When Ga6V5Ta (space group P2/m, No. 10) is calculated with r2SCAN, the calculated band gap is 0.00 eV.
We ran HSE06 on LiNa2As (space group P6_3/mmc, No. 194) and found that its calculated band gap is 1.14 eV.
We ran HSE06 on Ir2Si3 (space group P6_3/mmc, No. 194) and found that its calculated band gap is 0.00 eV.
We ran rVV10 on C34H22S4 (space group C2/m, No. 12) (at 1.5 GPa) and found that its calculated band gap is 0.76 eV.
We ran HSE06 on Pt4SnSi (space group R-3m) and found that its calculated band gap is 0.00 eV.
When In2Ba3Ge2 (space group C2/m, No. 12) is calculated with r2SCAN, the calculated band gap is 0.00 eV.
When C4H10Cl2FeN2 (space group C2/c, No. 15) is calculated with HSE06, the calculated band gap is 3.75 eV.
We ran HSE06 on ZnAg2 (space group I4/mmm, No. 139) (+2.4% biaxial strain in the (100) plane) and found that its calculated band gap is 0.00 eV.
We ran DD-r²SCANH on Al4TeSeS2 (space group R3m, No. 160) (at 4 GPa) and found that its calculated band gap is 1.18 eV.
We ran HSE06 on NpSe2O6 (space group P2_1/c, No. 14) and found that its calculated band gap is 3.47 eV.
We ran optB86b-vdW on Sn3TaS6Se2 (space group Pm, No. 6) and found that its calculated band gap is 0.00 eV.
When CsRbTeF6 (space group P3) is calculated with HSE06, the calculated band gap is 6.22 eV.
When CdCs6Br8 (space group Fm-3m, No. 225) is calculated with HSE06, the calculated band gap is 4.52 eV.
We ran PBEsol+D3(BJ) on the ZnAuMg2Ba(100) surface (space group I4mm, No. 107) (9.0 Å film) and found that its calculated band gap is 0.00 eV.
We ran HSE06+D3 on Be3I4Br2 (space group I-42d, No. 122) and found that its calculated band gap is 4.96 eV.
When Pt2HfO6 (space group P-31m, No. 162) is calculated with r²SCANh, the calculated band gap is 2.90 eV.
We ran HSE06 on FeMn7Ca4Sr4O24 (space group Cm, No. 8) and found that its calculated band gap is 0.00 eV.
When BaLuLiTe3 (space group P21/m) is calculated with r²SCAN0, the calculated band gap is 2.45 eV.
We ran HISS+SOC on AlGaInBP4 (space group I-4, No. 82) and found that its calculated band gap is 2.05 eV.
When PtYH (space group Cmcm, No. 63) is calculated with r2SCAN, the calculated band gap is 0.00 eV.
When In2PtCa8 (space group C2/m, No. 12) is calculated with r2SCAN, the calculated band gap is 0.00 eV.
When AlSbSe (space group P2_1/m, No. 11) (on the lattice of AlAsSe) is calculated with MS2, the calculated band gap is 0.60 eV.
We ran HSE06 on Cu2SrGe (space group P6_3/mmc, No. 194) and found that its calculated band gap is 0.00 eV.
In experiments on La2CaS4 (Th3P4 type, I-43d), the band gap is 2.7 eV (powder). We ran HSE06 on La2CaS4 (space group I-42d, No. 122) and found that its calculated band gap is 3.06 eV.